First-principles data

Within r2SCAN, CrLu$_2$O$_{12}$Th$_3$ (Cmme, #67) (temperature: 300) is found to have a lattice thermal conductivity in its best direction at 300 K by the Boltzmann equation in r2SCAN of 7.14 W/(m K), a mean lattice thermal conductivity with one isotope of each element at 300 K by the Boltzmann equation in r2SCAN of 5.47 W/(m K), a share of the heat-carrying phonons' scattering that is by four-phonon collisions at 300 K by the Boltzmann equation in r2SCAN of 6.4 %, a free path beyond which half of the heat is carried at 300 K by the Boltzmann equation in r2SCAN of 12.8 nm, a lattice thermal conductivity along a at 300 K by the Boltzmann equation in r2SCAN of 6.84 W/(m K) and a lattice thermal conductivity along b at 300 K by the Boltzmann equation in r2SCAN of 7.14 W/(m K). columbite-type stannic oxide (temperature: 300, grain: 20) was studied in r2SCAN, where its lattice thermal conductivity in its best direction at 300 K by the Boltzmann equation in r2SCAN equals 31.33 W/(m K), its mean lattice thermal conductivity with one isotope of each element at 300 K by the Boltzmann equation in r2SCAN equals 29.11 W/(m K), its share of the heat-carrying phonons' scattering that is by four-phonon collisions at 300 K by the Boltzmann equation in r2SCAN equals 2.4 %, its free path beyond which half of the heat is carried at 300 K by the Boltzmann equation in r2SCAN equals 96.7 nm, its lattice thermal conductivity along a at 300 K by the Boltzmann equation in r2SCAN equals 27.57 W/(m K) and its lattice thermal conductivity along b at 300 K by the Boltzmann equation in r2SCAN equals 25.14 W/(m K). When SnO2 (rutile, P42/mnm) is measured, the thermal conductivity is 55 W/(m K) (in the basal plane). BeN$_2$W (R3m, #160) (temperature: 300) was studied in r2SCAN, where its lattice thermal conductivity in its best direction at 300 K by the Boltzmann equation in r2SCAN equals 53.10 W/(m K), its mean lattice thermal conductivity with one isotope of each element at 300 K by the Boltzmann equation in r2SCAN equals 49.15 W/(m K), its share of the heat-carrying phonons' scattering that is by four-phonon collisions at 300 K by the Boltzmann equation in r2SCAN equals 2.9 %, its free path beyond which half of the heat is carried at 300 K by the Boltzmann equation in r2SCAN equals 93.8 nm, its lattice thermal conductivity along a at 300 K by the Boltzmann equation in r2SCAN equals 53.10 W/(m K) and its lattice thermal conductivity along b at 300 K by the Boltzmann equation in r2SCAN equals 53.10 W/(m K). Within r2SCAN, B$_2$CaO$_6$Ti (R-3, #148) is found to have a lattice thermal conductivity in its best direction at 300 K by the Boltzmann equation in r2SCAN of 10.31 W/(m K).